First-principles data

Measurements on LuCo3B2 (P6/mmm) find a Debye temperature of 476 K (calorimetric, specific heat). Calculations on LuCo₃B₂ (lutetium cobalt boride) in P6/mmm, hexagonal with rVV10 yield a compressional wave velocity v_p of 6.33 km/s, a transverse sound speed c_T of 3.65 km/s and a Debye temperature θ_D of 545 K.